First-principles data

Task: estimate the PBEsol result for monoclinic SnGe$_{6}$S$_{3}$Te$_{4}$ (Cm).
Answer: cell volume V 675.8 Å³, number of atoms in the cell 28 and volume per atom 24.14 Å³